Simulation summary

hexagonal YHCl2 (P6_3/mmc) / rVV10 / wavenumber of the lowest-lying optical phonon at the Brillouin zone centre (negative if imaginary): 26.26 1/cm
Ta4GaP (P4/mcc) / r2SCAN / Ta 5d PDOS at EF (states/eV/Ta atom): 0.61 / Ga 4s PDOS at EF (states/eV/Ga atom): 0.006 / Ga 4p PDOS at EF (states/eV/Ga atom): 0.080 / P 3p PDOS at EF (states/eV/P atom): 0.045
CaYCuTe3 (P21/m), electrons / r2SCAN + SOC (remark: The undoped crystal's own electrons and holes change the coefficient by 10 μV/K or more up to 10¹⁸ per cm³ at 600 K and up to 10¹⁹ at 900 K, and the second set's often at heavier doping and lower temperature too. Those values hang on the gap, and on giving electrons and holes the same relaxation time. r2SCAN usually makes a gap too narrow. HSE06 gives these bands a gap of 0.92 eV) / Seebeck coefficient at 600 K and a carrier concentration of 1e+18 cm⁻³: -422 μV/K / Seebeck coefficient at 600 K and a carrier concentration of 1e+19 cm⁻³: -321 μV/K / Seebeck coefficient at 600 K and a carrier concentration of 1e+20 cm⁻³: -130 μV/K
monoclinic CH6BeCl3P (Pc) / r2SCAN+rVV10 / electron effective mass along the a axis: 0.68 m_0 / me*[010]: 0.96 m_0 / effective mass of electrons along the ab-plane normal: 1.4 m_0